DFT results

LiSbO2 (C2/c), (100) face | r2SCAN+rVV10 | surface ionization energy: 5.62 eV
cinnabar (mercuric sulfide), (10-10) face, terminated by a half-occupied layer of S over Hg, from the bulk band edges | r2SCAN+rVV10 | surface ionization energy: 6.09 eV [measured: HgS (phase not stated): surface ionisation energy 5.9 eV (photoelectric threshold)]
silver orthophosphate (P-43n), (211) face, terminated by O over Ag, from the bulk band edges | HSE06 | surface ionization energy: 7.31 eV
barium orthogermanate (P21/c), (001) face, terminated by Ba over O, from the bulk band edges | HSE06 | surface ionization energy: 5.16 eV
NaHF2 (Pnnm), (001) surface, 8.6 Å film | HSE06 | surface ionization energy: 9.58 eV
orthorhombic LaInO3 (Pnma), (110) surface, ending in O (out of LaO) over half a plane of O, La (out of LaO) and O, from the bulk band edges | r2SCAN | surface ionization energy: 6.21 eV
monoclinic ScOF (P21/c), (010) surface, 7.7 Å film | LDA | surface ionization energy: 4.18 eV
AuSiP (R3m), (11-20) face, terminated by AuSiP over AuSiP, from the bulk band edges | HSE06 | surface ionization energy: 6.10 eV
PmCdF5 (P-1), (001) face | r2SCAN+rVV10 (remark: 4f levels left out) | surface ionization energy: 8.31 eV
sodium hexafluorovanadate(III) (P21/c), (001) face, terminated by Na over F, from the bulk band edges | r2SCAN+U | surface ionization energy: 4.45 eV
calcium pyroniobate (P21), (001) face, terminated by CaO over O, from the bulk band edges | r2SCAN | surface ionization energy: 6.55 eV
Ba9Ge4O (I4/m), (110) face, terminated by Ba over Ge, from the bulk band edges | HSE06 | surface ionization energy: 2.17 eV
SrGe7P12 (R-3), (11-20) face, terminated by a half-occupied layer of SrGe over P, from the bulk band edges | HSE06 | surface ionization energy: 4.99 eV
CaTiN2 (Pmmn), (001) face, terminated by Ca over N, from the bulk band edges | r2SCAN | surface ionization energy: 3.13 eV
CsCN5 (P21/c), (10-2) face, terminated by a half-occupied layer of N over N, from the bulk band edges | HSE06 | surface ionization energy: 6.13 eV
Mg3Ga3N5 (P2/m), (001) surface | r2SCAN | surface ionization energy: 3.70 eV